DFT results

- Co3La3Sb (P21/m): r²SCAN mean Bader charge (La) 1.23 e, mean Bader charge (Co) -0.66 e, mean Bader charge (Sb) -1.74 e
- Ge4Ni4Sc3 (Immm): r²SCAN mean Bader charge (Sc) 1.59 e, mean Bader charge (Ni) -0.52 e, mean Bader charge (Ge) -0.68 e
- Na2ZrS3 (C2/m): r²SCAN mean Bader charge (Na) 0.86 e, mean Bader charge (Zr) 2.24 e, mean Bader charge (S) -1.32 e
- Br4K2Te (I4/mmm): r2SCAN+rVV10 mean Bader charge (K) 0.86 e, mean Bader charge (Te) 0.67 e, mean Bader charge (Br) -0.59 e
- O7SeY3 (C2221): r²SCAN mean Bader charge (Y) 2.25 e, mean Bader charge (Se) 2.34 e, mean Bader charge (O) -1.30 e
- CdKSbTe3 (P21/m): r2SCAN+rVV10 mean Bader charge (K) 0.81 e, mean Bader charge (Cd) 0.53 e, mean Bader charge (Sb) 0.69 e, mean Bader charge (Te) -0.67 e
- CoLa2Ni3 (R-3m): r²SCAN mean Bader charge (La) 1.10 e, mean Bader charge (Co) -0.45 e, mean Bader charge (Ni) -0.58 e
- AuPdPt4 (P4/mmm): r²SCAN mean Bader charge (Pd) 0.14 e, mean Bader charge (Pt) -0.04 e, mean Bader charge (Au) 0.03 e